Calculated properties

formula  symmetry  functional  result
BaCa(SeO4)2  No. 148  r²SCAN  elastic constant (C15) -2.5 GPa
PdSn4P2  No. 10  r2SCAN+rVV10  elastic constant (C46) -2.3 GPa
NbMn3Pt12  No. 123  r²SCAN  elastic constant (C11) 326 GPa; elastic constant (C12) 189 GPa; elastic constant (C13) 190 GPa; elastic constant (C33) 320 GPa; elastic constant (C44) 118 GPa; elastic constant (C66) 118 GPa
MoNi2Si2  No. 127  r²SCAN  elastic constant (C11) 429 GPa; elastic constant (C12) 139 GPa; elastic constant (C13) 141 GPa; elastic constant (C33) 395 GPa; elastic constant (C44) 103 GPa; elastic constant (C66) 133 GPa